{"formula": "PtIn2", "sg": "I4/mcm, tetragonal", "xc": "DFT (PBEsol)", "conventional cell volume [Å³]": 240.7, "number of formula units Z": 4}
{"formula": "Ta2IrGe2", "sg": "P4/mbm, tetragonal", "xc": "DFT (PBEsol)", "unit-cell volume [Å³]": 158.0, "number of atoms in the cell": 10, "volume per atom [Å³]": 15.80}
{"formula": "NaBiS2", "sg": "I4_1/amd, tetragonal", "xc": "DFT (PBE)", "unit cell volume (Z = 4) [Å³]": 383.1, "volume per atom [Å³]": 23.95}
{"formula": "HfInS2", "sg": "R-3m, rhombohedral", "xc": "DFT (PBEsol)", "volume of the unit cell (hexagonal axes, Z = 3) [Å³]": 279.6, "volume per atom [Å³]": 23.30}
{"formula": "stannite Cu2HgSnSe4", "sg": "I-42m", "xc": "r2SCAN meta-GGA", "unit cell volume [Å³]": 394.9, "number of atoms in the cell": 16}
{"formula": "In4Al2As5Sb", "sg": "Cm, monoclinic", "xc": "r2SCAN meta-GGA", "volume of the conventional unit cell (Z = 2) [Å³]": 660.7}
{"formula": "TlTaS3", "sg": "P6_3mc, hexagonal", "xc": "r²SCAN+rVV10", "unit-cell volume (Z = 2) [Å³]": 244.3, "volume per atom [Å³]": 24.43}
{"formula": "SrCa2Au3", "sg": "P4/mmm, tetragonal", "xc": "DFT (PBEsol)", "cell volume V (Z = 1) [Å³]": 143.2}